{"compound": "Ba2CoReO6", "space_group": "Fm-3m", "method": "HSE06", "calculated energy gap [eV]": 1.24}
{"compound": "PdCu₈", "space_group": "I4/mmm", "system": "+1.2% [001] uniaxial strain", "method": "LDA", "calculated energy gap [eV]": 0.00}
{"compound": "HfNbSn", "space_group": "I4/mmm", "system": "(100) surface, 8.0 Å film", "method": "rMS-RPBEl", "calculated energy gap [eV]": 0.00}
{"compound": "Li₃Mn₂HfSe₆", "space_group": "C2/m", "method": "HSE06", "calculated energy gap [eV]": 0.00}
{"compound": "Bi₃ScCr₂O₁₂", "space_group": "C2/c", "method": "HSE06", "calculated energy gap [eV]": 2.90}
{"compound": "BaLa2Nb2O9", "space_group": "I4/mmm", "method": "HSE06", "calculated energy gap [eV]": 2.93}
{"compound": "Cu6Zn3Sn3Se4S8", "space_group": "Cm", "method": "HSE06", "calculated energy gap [eV]": 0.93}
{"compound": "ZrSPo", "space_group": "Pnma", "system": "+3% strain along the [100] axis, no transverse cell relaxation", "method": "HSE06+D3(BJ)", "calculated energy gap [eV]": 0.00}
{"compound": "Co₅Pt₄", "system": "film, in (110) orientation,, approx. thickness: 11 Å, orientation: {100} (parent cubic basis)", "method": "HSE06", "calculated energy gap [eV]": 0.00}
{"compound": "LaBe3As3", "space_group": "Pnma", "method": "r2SCAN", "calculated energy gap [eV]": 0.00}
{"compound": "Cs₃Ag₂Cl₂Br₃", "space_group": "I4/mmm", "system": "+2% [110] uniaxial strain", "method": "r2SCAN", "calculated energy gap [eV]": 2.65}
{"compound": "V₂₅O₃₂", "space_group": "P1", "method": "HSE06", "calculated energy gap [eV]": 1.19}
{"compound": "Rb2Ge2Se5", "space_group": "C2/c", "method": "GW (G0W0@HSE06)", "calculated energy gap [eV]": 3.46}
{"compound": "MoIn₃₂Sn₁₅Te₁₆", "space_group": "P4̄", "method": "r2SCAN+rVV10", "calculated energy gap [eV]": 0.39}
{"compound": "CsRbKP", "space_group": "F-43m", "method": "r2SCANh", "calculated energy gap [eV]": 2.00}
{"compound": "Sr₂Cu₂In", "space_group": "Immm", "method": "r2SCAN", "calculated energy gap [eV]": 0.00}
{"compound": "ScNb2Al", "space_group": "P4/mmm", "method": "r2SCAN", "calculated energy gap [eV]": 0.00}
{"compound": "CuZnIrO₄", "space_group": "Imma", "method": "r2SCAN+U", "calculated energy gap [eV]": 0.00}
{"compound": "Mg₂HgF₆", "space_group": "P3̄1m", "method": "DD-r2SCANH with spin-orbit coupling", "calculated energy gap [eV]": 8.01}
{"compound": "K₂Pu₂ZrSe₆", "space_group": "C2/m", "method": "r2SCAN+rVV10", "calculated energy gap [eV]": 0.47}
{"compound": "YCu₃Ni₄O₁₂", "space_group": "Im3̄", "method": "HSE06", "calculated energy gap [eV]": 0.00}
{"compound": "GdNi₂B₂C (gadolinium nickel borocarbide)", "space_group": "I4/mmm", "method": "r2SCAN", "calculated energy gap [eV]": 0.00}
{"compound": "Tl₄GeBr₆", "space_group": "P4/mnc", "method": "r2SCAN+rVV10", "calculated energy gap [eV]": 2.31}
{"compound": "Pt₃HfO₈", "space_group": "P2/m", "method": "HSE06", "calculated energy gap [eV]": 1.59}
{"compound": "monoclinic AlNbO4", "space_group": "C2/m", "system": "+2% biaxial strain in the (001) plane, other dimensions held", "method": "HSE06", "calculated energy gap [eV]": 5.05}
{"compound": "NbVB₈", "space_group": "C2/m", "system": "P = 3 GPa", "method": "mTASK", "calculated energy gap [eV]": 0.00}
{"compound": "body-centered cubic arsenic", "expt.": "As (amorphous): band gap = 1.18 eV (300 K)", "method": "r2SCAN", "calculated energy gap [eV]": 0.00}
{"compound": "K₂Co₂O₅", "space_group": "Cmcm", "method": "r2SCAN", "calculated energy gap [eV]": 1.44}
{"compound": "Ni₃Pt", "space_group": "P6₃/mmc", "method": "HSE06", "calculated energy gap [eV]": 0.00}
{"compound": "Sr₂RhPtSi₂", "space_group": "P4̄m2", "system": "at the lattice parameters of Sr₂RhCoSi₂", "method": "AM05", "calculated energy gap [eV]": 0.00}
{"compound": "calcite-type FeBO3", "space_group": "R-3c", "method": "HSE06", "calculated energy gap [eV]": 3.67}
{"compound": "FePd₂Ag", "space_group": "P4/mmm", "method": "r2SCAN", "calculated energy gap [eV]": 0.00}